Simulation summary

orthorhombic Ta₃NbW₂Cu₂ (space group Pmm2, orthorhombic) by r2SCAN → unit-cell volume 127.5 Å³, number of formula units Z 1
trigonal K₂HfI₆ (space group P-3m1, trigonal) by r2SCAN → cell volume (Z = 1) 402.3 Å³, volume per atom 44.70 Å³
InAlBP3 (space group Cm) by PET-MAD-S 1.6 (machine-learned potential) → unit cell volume (Z = 2) 223.6 Å³, volume per atom 18.64 Å³
tetragonal Cs₂KNbF₆ (space group I4/mmm, tetragonal) by r2SCAN → unit cell volume 397.2 Å³, number of atoms in the cell 20